We ran r²SCAN on BaPbTi3O8 (Cm) and found that its volume of the unit cell is 374.7 Å³ and its number of formula units Z is 2.
When BaCuAs (P63/mmc) is calculated with r²SCAN, the volume of the unit cell (6 atoms) is 150.7 Å³.
When Cu2CdGeTe4 (I-42m) is calculated with r²SCAN, the volume of the unit cell (16 atoms) is 458.4 Å³.
We ran PBEsol on SrCuBi (P6_3/mmc) and found that its volume of the unit cell (6 atoms) is 160.7 Å³.